formula; symmetry; theory; average on-site force constant of Sr [N/m]; average on-site force constant of Co [N/m]; average on-site force constant of Ru [N/m]; average on-site force constant of O [N/m]
Sr2CoRuO6; C2/m; r2SCAN+U; 97; 222; 542; 176